[AM05] dilithium peroxide (P4_2/mnm), -0.8% axial strain in the [100] direction: lowest Γ-point phonon frequency excluding acoustic modes (imaginary reported as negative) = 104.1 cm-1
[rVV10] BaPbI (R-3m), +1% axial strain in the [11-20] direction: lowest Γ-point phonon frequency excluding acoustic modes (imaginary reported as negative) = 38.05 cm-1
[DFT (r2SCAN)] Rb5NaSOTe (P4mm): lowest Γ-point phonon frequency excluding acoustic modes (imaginary reported as negative) = 35.40 cm-1, ⟨ε∞⟩ = 2.970, static refractive index n(0) averaged over directions = 1.723
[hybrid DFT (HSE06)] C15 LaCo2: lowest Γ-point phonon frequency excluding acoustic modes (imaginary reported as negative) = 89.49 cm-1
[EAM (force field)] Cu2Au2Ag (C2/c), +0.75% biaxial strain in the (001) plane: lowest Γ-point phonon frequency excluding acoustic modes (imaginary reported as negative) = 45.79 cm-1
[hybrid DFT (HSE06)] Mn2RhIn (F-43m) (remark: not the ground state): lowest Γ-point phonon frequency excluding acoustic modes (imaginary reported as negative) = 131.6 cm-1
[PET-OMat-S (machine-learned potential)] Ta3Cu2Al3 (P3m1): lowest Γ-point phonon frequency excluding acoustic modes (imaginary reported as negative) = 79.51 cm-1
[SevenNet-l3i5 (machine-learned potential)] Ti2RhPtIn2 (P-6m2): lowest Γ-point phonon frequency excluding acoustic modes (imaginary reported as negative) = 38.59 cm-1
[DFT-PBEsol] Ta2Hf3VC3 (P3m1): lowest Γ-point phonon frequency excluding acoustic modes (imaginary reported as negative) = -35.73 cm-1
[DFT (r2SCAN)] CdZnS2 (Pmn21): lowest Γ-point phonon frequency excluding acoustic modes (imaginary reported as negative) = 48.58 cm-1
[AM05] Cu3Au-type MnPt3, (111)-plane biaxial strain: +2%: lowest Γ-point phonon frequency excluding acoustic modes (imaginary reported as negative) = 115.1 cm-1
[DFT (r2SCAN)] Mg2Rh3In (Cmmm): lowest Γ-point phonon frequency excluding acoustic modes (imaginary reported as negative) = 84.91 cm-1
[DFT (r2SCAN)] MgCd2Zn2Te5 (R3m): lowest Γ-point phonon frequency excluding acoustic modes (imaginary reported as negative) = 23.35 cm-1, lattice thermal conductivity at 300 K, averaged over x, y and z = 4.437 W/(m K), κL (⊥ c, 300 K) = 5.035 W/(m K), isotopically pure lattice thermal conductivity κ_pure at 300 K, averaged over x, y and z = 4.545 W/(m K)
[PET-OMat-S+D3(BJ) (machine-learned potential)] BaAlSnH (P3m1): lowest Γ-point phonon frequency excluding acoustic modes (imaginary reported as negative) = 106.4 cm-1
[r2SCAN+D4] Rb4AuI3 (Cmmm), at 2 GPa: lowest Γ-point phonon frequency excluding acoustic modes (imaginary reported as negative) = 14.24 cm-1, ⟨ε∞⟩ = 3.091, static refractive index n(0) averaged over directions = 1.758
[optPBE-vdW] Al4P3As (Amm2): lowest Γ-point phonon frequency excluding acoustic modes (imaginary reported as negative) = 88.40 cm-1
[vdW-DF2] In2AlGaTe4 (C2): lowest Γ-point phonon frequency excluding acoustic modes (imaginary reported as negative) = 15.26 cm-1
[PET-OMat-S (machine-learned potential)] MgIn8 (I4/mmm): lowest Γ-point phonon frequency excluding acoustic modes (imaginary reported as negative) = 29.53 cm-1
[DFT-PBEsol] Ca3Al2As4 (C2/c), (010)-plane biaxial strain: -2.4%: lowest Γ-point phonon frequency excluding acoustic modes (imaginary reported as negative) = 77.60 cm-1
[DFT-PBEsol] LaPdSi (P-6m2), +2.4% strain along [1-100], no Poisson relaxation: lowest Γ-point phonon frequency excluding acoustic modes (imaginary reported as negative) = 96.64 cm-1
[AM05] NiAs-type BaO (P63/mmc), +1% biaxial strain in the (10-10) plane: lowest Γ-point phonon frequency excluding acoustic modes (imaginary reported as negative) = 79.23 cm-1
[MEAM (force field)] Mn (R-3m), +2% biaxial strain in the (0001) plane, other dimensions held: lowest Γ-point phonon frequency excluding acoustic modes (imaginary reported as negative) = 76.09 cm-1
[GFN1-xTB (tight binding)] MgTi2O4 spinel (Fd-3m), under biaxial strain of +3% in the (110) plane, other dimensions fixed: lowest Γ-point phonon frequency excluding acoustic modes (imaginary reported as negative) = 35.89 cm-1
[DFT-PBEsol] InAl3Sb4 (Pmm2), -0.8% axial strain in the [100] direction: lowest Γ-point phonon frequency excluding acoustic modes (imaginary reported as negative) = 42.70 cm-1